Q: What does r²SCAN give for KH2PO3S (Cm)?
A: The electrons per atom (filled shells, K 3p) is 6.0, the band centre from the valence band top (filled shells, K 3p) is -11.83 eV, the electrons per atom (filled shells, H 1s) is 0.4, the band centre from the valence band top (filled shells, H 1s) is -8.44 eV, the electrons per atom (filled shells, P 3p) is 1.3 and the band centre from the valence band top (filled shells, P 3p) is -5.80 eV.

Task: estimate the r²SCAN result for Pu<sub>3</sub>BiRb<sub>4</sub>O<sub>12</sub> (I4/mmm).
Answer: energy above hull 25 meV/atom, cohesive energy 4.87 eV/atom, density 7.53 g/cm³ and formation energy with spin-orbit coupling -2.448 eV/atom

Task: estimate the r²SCAN+rVV10 result for Pb2TeSe (R-3m).
Answer: bulk modulus 49 GPa

Task: estimate the r²SCAN+rVV10 result for HgAg<sub>2</sub>SiTe<sub>2</sub>Se<sub>2</sub> (Fmm2) (remark: has imaginary modes; without LO-TO splitting).
Answer: highest zone-center phonon frequency 383 cm⁻¹

Q: What does r²SCAN give for LaFeRuP2 (I-4m2) (remark: The state that began with all its spins parallel has lost its moments, and lies 4.4 meV per spin above this order in r2SCAN, which is far less than parallel spins do in the model. So its spins don't follow the model, and none of these values can be relied on)?
A: The Curie Weiss temperature is -151 K.

Task: estimate the r²SCAN result for Mn3As2 (C2/m).
Answer: resistivity times mean free path along worst axis 106 ×10⁻¹⁶ Ω m²

Q: What does GGA-PBEsol give for InTi<sub>4</sub>N<sub>2</sub>S (P-6m2) (-1.2% (11-20) biaxial strain)?
A: The density of states within about 0.2 eV of the Fermi level is 0.503 states/eV per atom, the energy relative to the unstrained cell is 4.130 meV/atom and the mean in-plane stress, positive in tension is -4.334 GPa.

Q: What does HSE give for Sr<sub>3</sub>In<sub>2</sub>P<sub>4</sub>O<sub>16</sub> (P2<sub>1</sub>/c)?
A: The calculated least direct gap is 5.89 eV, the calculated band gap with spin-orbit coupling is 5.89 eV, the density is 4.21 g/cm³ and the energy above competing phases is -11 meV/atom.